DFT results

Q: What does r2SCANh give for Cu2ZnSiTe4 (space group I-4)?
A: The unit-cell volume (16 atoms) is 424.8 Å³.

Task: estimate the r2SCAN+rVV10 result for fcc indium metal.
Answer: unit-cell volume (4 atoms) 102.6 Å³ and volume per atom 25.65 Å³

Q: What does PET-OMAD-S (machine-learned potential) give for monoclinic Pb<sub>2</sub>ScTaS<sub>6</sub> (space group C2/m, no. 12)?
A: The cell volume V is 443.1 Å³, the number of formula units Z is 2 and the volume per atom is 22.16 Å³.

Q: What does r²SCAN give for NaHSe (space group P3112)?
A: The unit cell volume (9 atoms) is 197.5 Å³.

Q: What does r2SCAN+rVV10 give for hexagonal Zr<sub>3</sub>Pt<sub>3</sub>Ge<sub>2</sub>Si (space group P-62m, no. 189)?
A: The volume of the conventional unit cell is 150.6 Å³, the number of atoms in the cell is 9 and the volume per atom is 16.73 Å³.

Q: What does r²SCAN give for In2W3N6 (space group P63/mcm)?
A: The cell volume is 251.7 Å³ and the number of formula units Z is 2.

Task: estimate the PBEsol result for rhombohedral Ag<sub>3</sub>VS<sub>3</sub>Se (space group R3m, no. 160).
Answer: unit cell volume (hexagonal axes, 24 atoms) 616.1 Å³

Q: What does PBE give for klockmannite cupric selenide (space group P6<sub>3</sub>/mmc, no. 194)?
A: The unit-cell volume is 245.5 Å³, the number of formula units Z is 6 and the volume per atom is 20.46 Å³.

Q: What does r²SCAN give for tetragonal Ca<sub>5</sub>Pd<sub>2</sub>Si (space group I4/mcm, no. 140)?
A: The cell volume is 843.2 Å³ and the number of formula units Z is 4.

Q: What does PBEsol give for Ga4AlB3As8 (space group Pmm2)?
A: The cell volume (16 atoms) is 305.1 Å³.

Task: estimate the rev-vdW-DF2 result for tetragonal MgCuS<sub>2</sub> (space group P4mm, no. 99).
Answer: volume of the unit cell (Z = 3) 245.7 Å³

Q: What does MS2 give for D024 TiPd<sub>3</sub> (space group P6<sub>3</sub>/mmc, no. 194)?
A: The conventional cell volume (Z = 4) is 233.1 Å³.